DFT results

## Y2RhSnSi in C2/m
r2SCAN results
ΔHf: -0.99 eV per atom

## RbLiNpO3 in Cmcm
r2SCAN results
c-axis hole effective mass: 8.4 m0
hole effective mass along the a axis: 9.8 m0

## Hg6Se5Te in P3m1
Stillinger-Weber (force field) results
mean atomic volume: 29.0 Å³ per atom

## HfTa2N in P4/nmm
Eliashberg theory (on r2SCAN's linear response, with PBEsol's spin-orbit correction) results
Sommerfeld coefficient γ (r2SCAN, SOC-corrected where applicable): 8.59 mJ/(mol K²)
r2SCAN superconducting critical temperature from the anisotropic Eliashberg equations with any spin–orbit coupling (SOC) correction applied: 2.7 K
electron-phonon coupling constant: 0.60
superconducting critical temperature Tc from the isotropic Eliashberg equations: 2.3 K
relative spread of the superconducting gap over the Fermi surface (r2SCAN, with any SOC correction): 63 %
clean-limit London penetration depth (r2SCAN, with any spin-orbit correction): 56 nm

## Ba4Ag4Si2Te9 in Pbam
r2SCAN+rVV10 results
remark: without LO-TO splitting
top zone-centre optical mode: 479 cm-1

## CuSnAsS4 in Imma
r2SCAN results
Vzz(Cu): -0.72 ×10²¹ V/m²
EFG asymmetry (Cu): 0.22
modulus of the copper nuclear quadrupole coupling e²Qq/h: 3.85 MHz
highest nuclear quadrupole resonance frequency of copper: 1.94 MHz
Vzz(Sn): -3.57 ×10²¹ V/m²
EFG asymmetry (Sn): 0.28

## ScZn8 in I4/mmm
r2SCAN results
bandwidth of hyperbolic dispersion: 0.00 eV
average interband ε₂ between 800 and 2500 nm: 66

## half-Heusler ZrIrAs
rSCAN results
theoretical electronic band gap: 0.68 eV

## RbKFe2Br8 in P-1
HSE06 results
theoretical electronic band gap: 3.05 eV

## La3Al2CrO9 in P-3m1
r2SCAN+U results
La 5d orbital occupancy per atom: 1.1
VBM-referenced center of mass of the occupied La 5d partial DOS: -3.67 eV
La 4f orbital occupancy per atom: 0.2
VBM-referenced center of mass of the occupied La 4f partial DOS: -2.62 eV
Al 3p orbital occupancy per atom: 0.6
VBM-referenced center of mass of the occupied Al 3p partial DOS: -4.96 eV

## ZnIn2TiO6 in R3
r2SCAN results
Fröhlich coupling constant α for electrons: 1.48
Eb (electron polaron): 100 meV
electron polaron mass: 0.52 m0
mean energy of the longitudinal polar phonons: 67 meV

## InAl5N6 in R3
HSE06 results
mean atomic volume: 11.1 Å³ per atom